First-principles data

According to HSE06, Be on Ga's site next to Si on Ga's site in zinc-blende GaAs [F-43m] (remark: shallow levels aren't counted) has a stable charge state for all Fermi levels in the gap of 0 e. According to HSE06, Se_{P}-Si_{In} in InP (remark: shallow levels aren't counted) has a stable charge state for all Fermi levels in the gap of 2 e. According to HSE06, Ge_{Ga}-Zr_{Ga} in β-Ga2O3 (remark: shallow levels aren't counted) has a stable charge state for all Fermi levels in the gap of 2 e.